According to PBEsol, Ni2NbGe2 (space group I4/mmm) has a unit-cell volume (10 atoms) of 137.1 Å³ and a volume per atom of 13.71 Å³. According to r²SCAN, Mo1 Ta7 (space group C2/m) has a unit-cell volume (16 atoms) of 284.2 Å³ and a volume per atom of 17.76 Å³. According to r²SCAN+rVV10, SnHg2Zn2Se5 (space group R3m) has a unit-cell volume (hexagonal axes) of 821.5 Å³, a number of formula units Z of 3 and a volume per atom of 27.38 Å³. At the PET-MAD-S 1.6 (machine-learned potential) level, ordered Sn$_{0.375}$Ge$_{0.625}$ (space group Cm) shows a unit-cell volume (16 atoms) of 441.4 Å³. According to r²SCAN, NiPt3Zn4 (space group I4/mmm) has a unit-cell volume (16 atoms) of 217.4 Å³. At the PBE level, VCo2Sn (space group Fm-3m) shows a unit-cell volume (Z = 4) of 218.0 Å³. According to PET-OMat-S (machine-learned potential), Cu3 S5 Se1 Y3 (space group P31m) has a unit-cell volume of 250.6 Å³ and a number of formula units Z of 1. According to mBEEF, In2Al2P3Sb (space group R3m) has a unit-cell volume (hexagonal axes) of 603.4 Å³ and a number of formula units Z of 3. At the PBEsol level, Nb2 O8 Ta1 W1 (space group P$\bar{1}$) shows a unit-cell volume (Z = 1) of 138.0 Å³. At the r²SCAN+rVV10 level, Pu2 Rb3 Se6 Tl1 (space group C2/m) shows a unit-cell volume (Z = 2) of 770.2 Å³ and a volume per atom of 32.09 Å³. According to r²SCAN+rVV10, Cs2 Ga1 S2 Se3 Ta1 (space group C2) has a unit-cell volume of 1113 Å³, a number of atoms in the cell of 36 and a volume per atom of 30.92 Å³. According to PBEsol, Ir3NiSi4 (space group Pm) has a unit-cell volume of 109.5 Å³ and a number of atoms in the cell of 8. At the r²SCAN+U level, Bi3NiMn2O9 (space group C2/c) shows a unit-cell volume (60 atoms) of 704.4 Å³. At the PBE+U level, double perovskite Ba$_{2}$GdSbO$_{6}$ shows a unit-cell volume of 629.6 Å³ and a number of formula units Z of 4. According to LAK, CdHgSSe (space group P3m1) has a unit-cell volume of 116.0 Å³ and a number of formula units Z of 1. At the PBE+D3(BJ) level, S1 Se1 Ti1 (space group P$\bar{3}$m1) shows a unit-cell volume of 115.0 Å³ and a number of atoms in the cell of 6. According to LDA, Ba1 Mg4 O5 (space group C2/m) has a unit-cell volume of 234.1 Å³, a number of formula units Z of 2 and a volume per atom of 11.70 Å³. According to PBEsol, hcp cadmium metal has a unit-cell volume (2 atoms) of 42.18 Å³ and a volume per atom of 21.09 Å³. At the PBEsol level, Al2 Bi1 Lu1 O6 (space group P4/mmm) shows a unit-cell volume (Z = 1) of 101.8 Å³ and a volume per atom of 10.18 Å³. At the MACE-MPA-0 (machine-learned potential) level, BaSrRuTiO6 (space group P42/mmc) shows a unit-cell volume of 258.0 Å³ and a number of formula units Z of 2. At the HSE06+D3 level, Ag1 Rb1 Te1 (space group Pmma) shows a unit-cell volume (6 atoms) of 205.7 Å³. According to HSE06, Ba2 O6 Sr1 Te1 (space group R$\bar{3}$) has a unit-cell volume (hexagonal axes, Z = 3) of 474.9 Å³ and a volume per atom of 15.83 Å³. At the PET-OMat-S (machine-learned potential) level, Br1 H2 I3 Na2 (space group Fmm2) shows a unit-cell volume (Z = 4) of 946.4 Å³. According to PET-OMAD-S (machine-learned potential), ordered Sn$_{0.5}$Ge$_{0.25}$Si$_{0.25}$ (space group Pmm2) has a unit-cell volume of 110.2 Å³ and a number of atoms in the cell of 4. According to r²SCAN, Cd9 K2 Mg8 (space group R$\bar{3}$m) has a unit-cell volume (hexagonal axes) of 1383 Å³ and a number of formula units Z of 3. At the PBE level, Ba1 S2 Zr1 (space group R$\bar{3}$m) shows a unit-cell volume (hexagonal axes, 12 atoms) of 281.7 Å³ and a volume per atom of 23.48 Å³. At the WC level, Ba3Zn (space group P4/mmm) shows a unit-cell volume (4 atoms) of 160.2 Å³. At the r²SCAN+U level, Cl3 F1 Ni1 Tl2 (space group Immm) shows a unit-cell volume of 331.0 Å³ and a number of formula units Z of 2. According to PBEsol, MoCu3RuNi3 (space group Amm2) has a unit-cell volume (32 atoms) of 379.3 Å³ and a volume per atom of 11.85 Å³. According to LDA, As1 B1 Ga1 N1 (space group P$\bar{6}$m2) has a unit-cell volume of 64.71 Å³ and a number of formula units Z of 1. According to r²SCAN, Cu2 Ni1 Sc1 (space group I$\bar{4}$m2) has a unit-cell volume of 106.1 Å³ and a number of atoms in the cell of 8. At the r²SCAN level, Mg2Au3AgHg3 (space group Cm) shows a unit-cell volume (Z = 2) of 344.4 Å³ and a volume per atom of 19.14 Å³.